CoNi2Ga (space group P4/mmm) | DFT (LDA) | cell volume V (4 atoms): 42.54 Å³ | volume per atom: 10.63 Å³
tantalum carbide (space group P-62m) | MACE-MPA-0 (machine-learned potential) | unit cell volume: 73.27 Å³ | number of atoms in the cell: 6
Rh<sub>3</sub>Pt (space group I4/mmm) | DFT-PBEsol | cell volume V (Z = 4): 222.1 Å³ | volume per atom: 13.88 Å³
As<sub>3</sub>GaN<sub>4</sub> (space group P3m1) | DFT-PBEsol | cell volume: 129.1 Å³ | number of atoms in the cell: 8
ordered Ba<sub>0.5</sub>Sr<sub>0.5</sub>NbO<sub>3</sub> (space group Fm-3m) | DFT-PBE | cell volume: 556.5 Å³ | number of atoms in the cell: 40
CaAlGe (space group P-6m2) | DFT-r2SCAN | unit cell volume (15 atoms): 339.9 Å³
Sc<sub>5</sub>GeS<sub>5</sub> (space group C2/m) | DFT-r2SCAN | cell volume: 436.7 Å³ | number of formula units Z: 2
Ta<sub>3</sub>Nb<sub>2</sub>O<sub>11</sub>ClF (space group Cmcm) | r²SCAN+D4 | cell volume V: 1071 Å³ | number of formula units Z: 4 | volume per atom: 14.87 Å³
Pd<sub>2</sub>PtSn (space group F-43m) | DFT-r2SCAN | cell volume (Z = 4): 259.4 Å³
Ca<sub>3</sub>SbCl<sub>3</sub> (space group Pm-3m) | PET-MAD-S 1.6 (machine-learned potential) | conventional cell volume (Z = 1): 210.1 Å³
MnN2Se2 (space group P-3m1) | r²SCAN+rVV10 | unit cell volume (5 atoms): 107.1 Å³ | volume per atom: 21.42 Å³
KNbO3 (space group Amm2) | DFT-PBEsol | unit cell volume (Z = 2): 128.3 Å³
scheelite-type lead tungstate | rev-vdW-DF2 | unit-cell volume (24 atoms): 364.6 Å³ | volume per atom: 15.19 Å³
BaMnPdAs2 (space group P4/mmm) | DFT-r2SCAN | cell volume V: 461.4 Å³ | number of atoms in the cell: 20 | volume per atom: 23.07 Å³
Tl2Te (space group P-3m1) | r²SCAN+rVV10 | unit cell volume (3 atoms): 103.6 Å³
HgCd<sub>3</sub>SeTe<sub>3</sub> (space group P3m1) | Stillinger-Weber (force field) | unit-cell volume: 258.1 Å³ | number of formula units Z: 1